Q: What does r2SCAN give for MgHgZn2Te4 in R3m?
A: The lowest optical phonon at the zone centre (negative if imaginary) is 22.79 cm⁻¹ and the lattice thermal conductivity across the c axis at 300 K is 2.813 W/(m K).

Task: estimate the HSEsol result for WPt3In2 in P4/mmm.
Answer: lowest optical phonon at the zone centre (negative if imaginary) 40.44 cm⁻¹

Q: What does HSE06 give for RbCu2VS4 in Ama2 (+6.75% [100]/[010] shear strain)?
A: The lowest optical phonon at the zone centre (negative if imaginary) is 41.04 cm⁻¹.

Task: estimate the rVV10 result for CoBiS4 in C2/m.
Answer: lowest optical phonon at the zone centre (negative if imaginary) 85.07 cm⁻¹

Q: What does PBEsol give for Mo2Cu3Ni in P-6m2 (same cell size and shape as Mo2Ru3Ni)?
A: The lowest optical phonon at the zone centre (negative if imaginary) is 59.64 cm⁻¹.

Q: What does PBEsol give for BaPbTi2O6 in Pmm2?
A: The lowest optical phonon at the zone centre (negative if imaginary) is 59.38 cm⁻¹, the mean lattice thermal conductivity at 300 K is 3.611 W/(m K) and the mean lattice thermal conductivity at 300 K with a single isotope of each element is 3.619 W/(m K).

Task: estimate the PBEsol result for BaZnGaSn2 in I-4m2.
Answer: lowest optical phonon at the zone centre (negative if imaginary) 38.80 cm⁻¹, resistivity from phonons at 300 K (in the basal plane) 23.69 μΩ cm, resistivity from phonons at 300 K (along c) 121.2 μΩ cm, electron-phonon coupling constant λ 0.435 and electrons' mean free path at 300 K 8.845 nm

Task: estimate the SevenNet-l3i5+D3(BJ) (machine-learned potential) result for ordered Ba0.5Ca0.5F in R-3m (uniaxially strained by -0.8% along [11-20]).
Answer: lowest optical phonon at the zone centre (negative if imaginary) 89.16 cm⁻¹

Q: What does HSE06 give for KBiSn2O6 in P4mm?
A: The lowest optical phonon at the zone centre (negative if imaginary) is -43.73 cm⁻¹.

Task: estimate the r2SCAN result for CuHf2Sb3 in P-4m2.
Answer: lowest optical phonon at the zone centre (negative if imaginary) 62.27 cm⁻¹

Task: estimate the MACE-MPA-0 (machine-learned potential) result for Y2Ni2Sn in Immm.
Answer: lowest optical phonon at the zone centre (negative if imaginary) 91.06 cm⁻¹

Task: estimate the MACE-MPA-0 (machine-learned potential) result for Na2SrPbCl6 in R3.
Answer: lowest optical phonon at the zone centre (negative if imaginary) 60.33 cm⁻¹

Q: What does HSE06 give for ScIrCu in Cmcm?
A: The lowest optical phonon at the zone centre (negative if imaginary) is 88.25 cm⁻¹.

Q: What does PBEsol give for cesium peroxide (CsO) in Cmce?
A: The lowest optical phonon at the zone centre (negative if imaginary) is 35.91 cm⁻¹, the mean electronic relative permittivity is 3.394 and the long-wavelength refractive index (mean over directions) is 1.842.

Q: What does PBEsol give for In3AlN2As2 in Cm (same cell size and shape as Ga3AlN2As2)?
A: The lowest optical phonon at the zone centre (negative if imaginary) is 32.12 cm⁻¹.

Task: estimate the HISS+SOC result for ZnAu2Sn in Fm-3m.
Answer: lowest optical phonon at the zone centre (negative if imaginary) 55.27 cm⁻¹